{"formula": "orthorhombic HfN₂Ti₂", "sg": "Immm, orthorhombic", "xc": "r²SCAN+rVV10, from the optical spectrum", "plasma frequency of the Drude term [eV]": 4.13}
{"formula": "orthorhombic Ir₂S₂Sc₇", "sg": "Imm2, orthorhombic", "xc": "r²SCAN, from the optical spectrum", "plasma frequency of the Drude term [eV]": 1.37}
{"formula": "tetragonal Sn₂TbZn", "sg": "P4/nmm, tetragonal", "xc": "r²SCAN, from the optical spectrum", "plasma frequency of the Drude term [eV]": 5.18}
{"formula": "Ba7Bi6InO21", "sg": "R-3", "xc": "r²SCAN, from the optical spectrum", "plasma frequency of the Drude term [eV]": 2.75}